Compound	Space group	Method	Elastic modulus [GPa]	Poisson ratio (ν)	ρ_calc [g cm⁻³]	Bulk modulus (K) [GPa]
Ti4CuAuN2	P-6m2	r2SCAN	190	0.32	7.75	178